Computed values

r2SCAN meta-GGA run on monoclinic HfO2 (P21/c), Nb on Hf's site next to a vacancy of Hf (remark: Nb_Hf–v_Hf(-4) may not be converged; Nb_Hf–v_Hf(-5) may not be converged; Nb_Hf–v_Hf can rearrange into a lower defect; at or just beyond a band edge in HSE06) finished: (-5/-4) defect level above the top of the valence band = 4.89 eV
r²SCAN with HSE06 band edges run on BaSi2P2 (P42mc), interstitial H finished: (-1/+1) defect level above the top of the valence band = 0.86 eV, (-1/+1) defect level below the bottom of the conduction band = 0.48 eV
HSE06 hybrid DFT run on V2Te2O9 (P21/c), Mo on V's site, site 4e at -0.0 0.25 0.04 (remark: further charges may be stable) finished: (0/+1) defect level above the top of the valence band = 2.04 eV, donor ionization energy (0/+1) = 1.19 eV
r²SCAN with HSE06 band edges run on w-aluminum nitride, aluminum vacancy (V_Al) finished: (-3/-2) defect level above the top of the valence band = 3.19 eV, (-3/-2) defect level below the bottom of the conduction band = 2.41 eV
r²SCAN with HSE06 band edges run on Ag2MgSnS4 (silver magnesium tin sulfide) (I-4, no. 82), tin-on-magnesium antisite (Sn_Mg) (remark: further charges may be stable) finished: (+1/+2) defect level above the top of the valence band = 0.93 eV, (+1/+2) defect level below the bottom of the conduction band = 1.00 eV, (0/+1) defect level above the top of the valence band = 1.15 eV, donor ionization energy (0/+1) = 0.78 eV
HSE06 hybrid DFT run on Cd2ZnSe3 (cadmium zinc selenide) (Imm2, no. 44), samarium on the cadmium site (Sm_Cd) (remark: 4f levels left out) finished: (0/+1) defect level above the top of the valence band = 1.69 eV, donor ionization energy (0/+1) = 0.02 eV
HSE06 hybrid DFT run on P4ON6 (Pnnm, no. 58), hydrogen interstitial (H_i) finished: (-1/+1) defect level above the top of the valence band = 3.25 eV, (-1/+1) defect level below the bottom of the conduction band = 2.77 eV
r²SCAN with HSE06 band edges run on BaGeO3 (P212121), Sb on Ge's site finished: (0/+1) defect level above the top of the valence band = 3.50 eV, donor ionization energy (0/+1) = 1.98 eV, acceptor ionization energy (-1/0) = 3.81 eV, (-1/0) defect level below the bottom of the conduction band = 1.68 eV
DD-RSH-CAM run on Ca-Mg-Bi compound CaMg2Bi2 (P-3m1, no. 164), bismuth vacancy (V_Bi) finished: (0/+1) defect level above the top of the valence band = 0.83 eV, donor ionization energy (0/+1) = 0.37 eV, acceptor ionization energy (-1/0) = 1.03 eV, (-1/0) defect level below the bottom of the conduction band = 0.17 eV
HSE06 hybrid DFT run on Li2Mg2(SO4)3 (Pbcn, no. 60), magnesium vacancy (V_Mg) finished: (-2/-1) defect level above the top of the valence band = 1.78 eV, (-2/-1) defect level below the bottom of the conduction band = 5.99 eV
HSE06 hybrid DFT run on CdZnSe2 (Cm), Se on Zn's site, site 2a at 0.75 0 0.24 (remark: further charges may be stable) finished: (+1/+2) defect level above the top of the valence band = 0.10 eV, (+1/+2) defect level below the bottom of the conduction band = 1.74 eV, (0/+1) defect level above the top of the valence band = 0.50 eV, donor ionization energy (0/+1) = 1.35 eV, (-2/0) defect level above the top of the valence band = 1.65 eV, (-2/0) defect level below the bottom of the conduction band = 0.20 eV
HSE06 hybrid DFT run on Li6NBr3 (Ibca, no. 73), nitrogen-on-bromine antisite (N_Br), site 8e at 0 0.25 0.14 (remark: further charges may be stable) finished: acceptor ionization energy (-1/0) = 0.80 eV, (-1/0) defect level below the bottom of the conduction band = 2.68 eV, (-2/-1) defect level above the top of the valence band = 2.39 eV, (-2/-1) defect level below the bottom of the conduction band = 1.10 eV